Crystal; Space group; Theory; Result
Sr2RhGa2; C2/m; r²SCAN; "EFG Vzz (Rh) -4.44 ×10²¹ V/m²; rhodium electric field gradient (EFG) asymmetry parameter 0.25"
BiMnSnO6; No. 7; r2SCAN+U; "EFG Vzz (Bi) 17.2 ×10²¹ V/m²; bismuth electric field gradient (EFG) asymmetry parameter 0.95; Bi NQCC (absolute value) 176 MHz; highest-frequency Bi NQR line 27.0 MHz; EFG Vzz (Mn) 7.01 ×10²¹ V/m²; manganese electric field gradient (EFG) asymmetry parameter 0.56"
KAg2PS4; No. 121; r²SCAN; "EFG Vzz (K) 0.31 ×10²¹ V/m²; potassium electric field gradient (EFG) asymmetry parameter 0.00; K NQCC (absolute value) 0.446 MHz; highest-frequency K NQR line 0.223 MHz; EFG Vzz (Ag) 8.31 ×10²¹ V/m²; silver electric field gradient (EFG) asymmetry parameter 0.00"
NiPt6Cu; No. 123; r²SCAN; "EFG Vzz (Ni) 6.31 ×10²¹ V/m²; nickel electric field gradient (EFG) asymmetry parameter 0.00; Ni NQCC (absolute value) 24.7 MHz; highest-frequency Ni NQR line 12.4 MHz"
La2FeIr4Ge3; P-4m2; r²SCAN; "EFG Vzz (La) 3.65 ×10²¹ V/m²; lanthanum electric field gradient (EFG) asymmetry parameter 0.21; La NQCC (absolute value) 18.2 MHz; highest-frequency La NQR line 3.88 MHz; EFG Vzz (Fe) 1.44 ×10²¹ V/m²; iron electric field gradient (EFG) asymmetry parameter 0.00"
Sc2FeRh5B2; No. 127; r²SCAN; "EFG Vzz (B) 0.21 ×10²¹ V/m²; boron electric field gradient (EFG) asymmetry parameter 0.88; B NQCC (absolute value) 0.205 MHz; highest-frequency B NQR line 0.115 MHz"
CaLaCuTeSe2; No. 63; r2SCAN+rVV10; "EFG Vzz (Ca) -1.68 ×10²¹ V/m²; calcium electric field gradient (EFG) asymmetry parameter 0.23; Ca NQCC (absolute value) 1.65 MHz; highest-frequency Ca NQR line 0.352 MHz; EFG Vzz (La) 4.61 ×10²¹ V/m²; lanthanum electric field gradient (EFG) asymmetry parameter 0.06"
Pb3Ga2I8; No. 12; r2SCAN+rVV10; "EFG Vzz (Ga) 1.73 ×10²¹ V/m²; gallium electric field gradient (EFG) asymmetry parameter 0.80; Ga NQCC (absolute value) 7.14 MHz; highest-frequency Ga NQR line 3.93 MHz"
C11H9N5S; No. 2; r2SCAN+rVV10; "EFG Vzz (S) 21.8 ×10²¹ V/m²; sulfur electric field gradient (EFG) asymmetry parameter 0.69; S NQCC (absolute value) 36.5 MHz; highest-frequency S NQR line 19.6 MHz"
BiCu2O4; Fddd; r2SCAN+U; "EFG Vzz (Bi) 50.5 ×10²¹ V/m²; bismuth electric field gradient (EFG) asymmetry parameter 0.19; Bi NQCC (absolute value) 515 MHz; highest-frequency Bi NQR line 85.6 MHz; EFG Vzz (Cu) -12.1 ×10²¹ V/m²; copper electric field gradient (EFG) asymmetry parameter 0.11"
CoNi2Ir; No. 25; r²SCAN; "EFG Vzz (Co) 1.40 ×10²¹ V/m²; Co NQCC (absolute value) 14.2 MHz; highest-frequency Co NQR line 2.96 MHz"
C5H3ClN2O2; No. 14; r2SCAN+rVV10; "EFG Vzz (Cl) 35.9 ×10²¹ V/m²; chlorine electric field gradient (EFG) asymmetry parameter 0.23; Cl NQCC (absolute value) 71.0 MHz; highest-frequency Cl NQR line 35.8 MHz"
Y4InC2S; No. 187; r²SCAN; "EFG Vzz (In) -35.2 ×10²¹ V/m²; indium electric field gradient (EFG) asymmetry parameter 0.00; In NQCC (absolute value) 657 MHz; highest-frequency In NQR line 110 MHz; EFG Vzz (C) 0.45 ×10²¹ V/m²; carbon electric field gradient (EFG) asymmetry parameter 0.00"
LaHf5; P-62m; r²SCAN; "EFG Vzz (La) -1.51 ×10²¹ V/m²; lanthanum electric field gradient (EFG) asymmetry parameter 0.00; La NQCC (absolute value) 7.52 MHz; highest-frequency La NQR line 1.61 MHz"
NiCu2Zn; No. 12; r²SCAN; "EFG Vzz (Ni) 1.82 ×10²¹ V/m²; nickel electric field gradient (EFG) asymmetry parameter 0.17; Ni NQCC (absolute value) 7.15 MHz; highest-frequency Ni NQR line 3.59 MHz; EFG Vzz (Cu) 0.42 ×10²¹ V/m²; copper electric field gradient (EFG) asymmetry parameter 0.26"
CrPSe2S2; No. 12; r2SCAN+rVV10; "EFG Vzz (S) 17.2 ×10²¹ V/m²; sulfur electric field gradient (EFG) asymmetry parameter 0.46; S NQCC (absolute value) 28.9 MHz; highest-frequency S NQR line 15.0 MHz"